Calculated properties

Br1 Cs3 Mo2 O7 (No. 194) | r2SCAN meta-GGA | vibrational entropy (50 K) 94 J/(mol K) | vibrational entropy (100 K) 202 J/(mol K) | vibrational entropy (200 K) 348 J/(mol K) | vibrational entropy (298 K) 450 J/(mol K) | vibrational entropy (600 K) 649 J/(mol K) | vibrational entropy (1000 K) 806 J/(mol K)
Cu1 Pd1 Sn2 Y1 (No. 119) | r2SCAN meta-GGA | energy above hull 90 meV/atom | cohesive energy 4.25 eV/atom | states at Fermi level 0.35 per eV per atom | unenhanced Sommerfeld coefficient 4.10 mJ/(mol K²) | density 7.78 g/cm³ | formation energy with spin-orbit coupling -0.520 eV/atom
Al1 Mn1 Rh2 (No. 123) | r2SCAN meta-GGA | energy above hull 13 meV/atom | cohesive energy 5.26 eV/atom | states at Fermi level 0.44 per eV per atom | unenhanced Sommerfeld coefficient 4.16 mJ/(mol K²) | density 8.81 g/cm³
C3 Cr2 Nb4 P3 (No. 15) | r2SCAN meta-GGA | energy above hull 65 meV/atom | cohesive energy 6.11 eV/atom | states at Fermi level 0.38 per eV per atom | unenhanced Sommerfeld coefficient 10.8 mJ/(mol K²) | density 6.49 g/cm³